Simulation summary

r2SCAN predicts that SiGe7 (P-4m2) has a unit cell volume (8 atoms) of 179.5 Å³ and a volume per atom of 22.44 Å³. r2SCAN predicts that K$_{4}$Sn$_{5}$ (I4mm) has a cell volume V (Z = 2) of 759.4 Å³ and a volume per atom of 42.19 Å³. LDA predicts that PbSn$_{2}$Te$_{3}$ (P6$_{3}$22) has a unit cell volume (Z = 2) of 379.5 Å³. PBEsol gives HfIrRhSn (F$\bar{4}$3m) a cell volume V of 268.2 Å³ and a number of formula units Z of 4. PET-OMat-S (machine-learned potential) gives Fe$_{2}$Si (P$\bar{3}$m1) a unit cell volume of 63.95 Å³ and a number of atoms in the cell of 6. LDA predicts that In2Ga2AlSb5 (Imm2) has a cell volume V (20 atoms) of 602.9 Å³. r2SCAN gives GaYZn (P$\bar{6}$m2) a unit cell volume (Z = 1) of 60.18 Å³ and a volume per atom of 20.06 Å³. PET-OMat-S (machine-learned potential) gives InMg$_{2}$Ru (Cmcm) a conventional cell volume (Z = 4) of 314.9 Å³ and a volume per atom of 19.68 Å³.